Compound, Symmetry, Case, Functional, Result
intermetallic MgPdCuGa, #216, -, r²SCAN, reflectance (450 nm) 38 %; reflectance (550 nm) 45 %; reflectance (633 nm) 91 %; reflectance (650 nm) 92 %
BiScO4, Cmmm, interstitial Bi, r2SCAN with HSE06 band edges, emission width at 300 K (electron capture at charge +4) 0.38 eV
SrCu3Pd4O12, Im-3, -, r2SCAN+U, "electrons per atom (filled shells, Cu 3d) 9.2; band centre from the Fermi level (filled shells, Cu 3d) -3.65 eV; electrons per atom (filled shells, Pd 4d) 7.9; band centre from the Fermi level (filled shells, Pd 4d) -4.15 eV; electrons per atom (filled shells, O 2p) 4.9; band centre from the Fermi level (filled shells, O 2p) -3.38 eV"
PbY2Si2S8, #9, -, r²SCAN, nearest neighbours (Si–S) 2.10 Å; nearest neighbours (Y–S) 2.71 Å; nearest neighbours (Pb–S) 2.82 Å
CoMnO4, P-1, -, r²SCAN, mean spins with what they induce (Co) 0.88 μB; mean spins with what they induce (Mn) 2.75 μB
AgPuTeSe, #12, -, r2SCAN+rVV10, energy above hull 54 meV/atom; cohesive energy 4.10 eV/atom; density 8.44 g/cm³; formation energy with spin-orbit coupling -1.048 eV/atom
iron diantimonide(110) surface, #58, -, r²SCAN, surface energy 0.85 J/m²
BaBiCoO4 (barium bismuth cobalt oxide), #2, -, r2SCAN+U, elastic constant (C44) 15.4 GPa; elastic constant (C55) 19.0 GPa; elastic constant (C66) 13.6 GPa; elastic constant (C14) -1.3 GPa; elastic constant (C15) 5.7 GPa; elastic constant (C16) 2.6 GPa
Be2Zn3CdS4Te2, P1, -, r²SCAN, highest zone-centre vibration of the computed cell 540.3 cm⁻¹
TiNbMo5, Fmm2, -, MACE-MPA-0 (machine-learned potential), formation energy -0.06 eV per atom
intermetallic La6SnBi(101) surface, #123, terminated by a half layer of LaBi over 2 La, r²SCAN, surface energy 0.83 J/m²
VMo, P4/nmm, -, HSE06, volume 14.1 Å³ per atom